Calculated properties

Compound, Space group, Theory, Volume of the unit cell [Å³], Number of formula units Z
CePtSn, "P-62m, no. 189", DFT-r2SCAN, 209.1, 3